DFT results

Calculations on V2Cu3Au [Pm] with PET-OMat-S (machine-learned potential) yield a cell volume (Z = 1) of 80.44 Å³ and a volume per atom of 13.41 Å³.

With rev-vdW-DF2, we obtain for Re3S3Se2Te [Cm] a cell volume of 359.0 Å³ and a number of formula units Z of 2.